1. Ir/Re/Ru(0001), 45 °C, 100 Pa: VASP (RPBE) (remark: counted from water less hydrogen) energy of adsorbed O 1.52 eV
2. (111) surface of copper strained by +1% and held at 300 °C under a pressure of 500 Pa: RPBE (remark: counted from water less hydrogen) energy of adsorbed O 0.99 eV